Simulation summary

## Cu-doped NiSb<sub>2</sub> (Cu on 2/8 Ni sites)
r2SCAN results
relative formation volume ΔV<sub>f</sub>/V<sub>elements</sub>: -12.2 %
formation enthalpy: -0.122 eV/atom
ΔE vs. competing phases: 0.024 eV/atom

## FeNi<sub>3</sub>Pd<sub>4</sub> (C2/m)
r2SCAN results
energy above the convex hull: 68 meV per atom
atomisation energy per atom: 4.41 eV/atom
total density of states (TDOS) at E<sub>F</sub>: 0.91 per eV per atom
bare electronic specific heat coefficient γ: 17.20 mJ/(mol K²)
theoretical density: 10.41 g/cc

## Mn<sub>2</sub>Ge (P6<sub>3</sub>/mmc)
r2SCAN results
energy above the convex hull: 29 meV per atom
atomisation energy per atom: 3.60 eV/atom
total density of states (TDOS) at E<sub>F</sub>: 0.41 per eV per atom
bare electronic specific heat coefficient γ: 2.91 mJ/(mol K²)
theoretical density: 7.00 g/cc

## Cu<sub>3</sub>Sn-based alloy with site fractions of 9/30 Au on the Cu sublattice and 3/10 Bi on the Sn sublattice
r2SCAN results
remark: it fails the test of stability
relative formation volume ΔV<sub>f</sub>/V<sub>elements</sub>: -7.01 %
formation enthalpy: 0.0253 eV/atom
ΔE vs. competing phases: 0.102 eV/atom

## MgPa<sub>4</sub>O<sub>10</sub> (I4/m)
r2SCAN results
molar heat capacity at constant volume at 50 K: 57 J/(mol K)
molar heat capacity at constant volume at 100 K: 141 J/(mol K)
molar heat capacity at constant volume at 200 K: 260 J/(mol K)
molar heat capacity at constant volume at 298 K: 312 J/(mol K)
molar heat capacity at constant volume at 600 K: 357 J/(mol K)
molar heat capacity at constant volume at 1000 K: 368 J/(mol K)

## Fe<sub>3</sub>RhAs<sub>4</sub> (Pm)
r2SCAN results
energy above the convex hull: 87 meV per atom
atomisation energy per atom: 4.05 eV/atom
total density of states (TDOS) at E<sub>F</sub>: 0.37 per eV per atom
bare electronic specific heat coefficient γ: 6.96 mJ/(mol K²)
theoretical density: 8.06 g/cc

## SrMnP (P4/nmm)
PBEsol+DMFT results
γ<sub>el</sub>: 30.03 mJ/(mol K²)

## Al<sub>4</sub>B<sub>6</sub>O<sub>15</sub> (R3)
r2SCAN, quasi-harmonic to first order, at constant pressure, with the electrons' part, if any results
r2SCAN-calculated heat capacity Cp at room temperature: 340 J/(mol K)

## melt-quenched amorphous Hf<sub>0.65</sub>Ta<sub>0.25</sub>Zr<sub>0.1</sub>O<sub>2.125</sub>
r2SCAN+rVV10 results
remark: a learned potential made the glass
S<sub>vib</sub>(300 K): 2.42 k_B per atom
phonon zero-point energy: 69.1 meV per atom

## La3AlC (Pm-3m)
r2SCAN results
energy above the convex hull: 37 meV per atom
atomisation energy per atom: 4.88 eV/atom
total density of states (TDOS) at E<sub>F</sub>: 0.62 per eV per atom
bare electronic specific heat coefficient γ: 7.30 mJ/(mol K²)
theoretical density: 5.32 g/cc

## LaY<sub>3</sub>Al<sub>8</sub> (P3m1)
r2SCAN results
energy above the convex hull: 28 meV per atom
atomisation energy per atom: 4.30 eV/atom
total density of states (TDOS) at E<sub>F</sub>: 0.54 per eV per atom
bare electronic specific heat coefficient γ: 15.4 mJ/(mol K²)
theoretical density: 4.13 g/cc

## ThSi2-type YSi<sub>2</sub> (I4<sub>1</sub>/amd)
r2SCAN results
molar electronic heat capacity C<sub>e</sub>: 0.9 J/(mol K)

## Zr3NiAl2N (Fd-3m)
r2SCAN, harmonic results
high-to-low edge ratio of the lowest-lying vibrational band gap at the r2SCAN level (1 if no gap opens): 1.03
r2SCAN-calculated energy of zero-point motion: 47.6 meV per atom
r2SCAN vibrational entropy at 298 K: 169.4 J/(mol K)

## Zr4IrCu (P4/mmm)
r2SCAN results
energy above the convex hull: 68 meV per atom
atomisation energy per atom: 6.01 eV/atom
total density of states (TDOS) at E<sub>F</sub>: 0.62 per eV per atom
bare electronic specific heat coefficient γ: 8.76 mJ/(mol K²)
theoretical density: 8.82 g/cc
formation energy with SOC: -0.375 eV/atom

## Mg4RhAg3 (P4/mmm)
r2SCAN results
energy above the convex hull: 1 meV per atom
atomisation energy per atom: 2.91 eV/atom
total density of states (TDOS) at E<sub>F</sub>: 0.28 per eV per atom
bare electronic specific heat coefficient γ: 5.20 mJ/(mol K²)
theoretical density: 6.35 g/cc

## In<sub>3</sub>GaAl<sub>2</sub>P<sub>6</sub> (Pmm2)
PET-OMAD-S (machine-learned potential) results
lowest zone-centre optic mode frequency (negative when imaginary): 52.02 cm-1
average linear CTE at room temperature: 3.317 ppm/K
Grüneisen γ(300 K): 0.451
C<sub>P</sub>(T = 300 K): 263.8 J/(mol K)
S_298.15: 343.3 J/(mol K)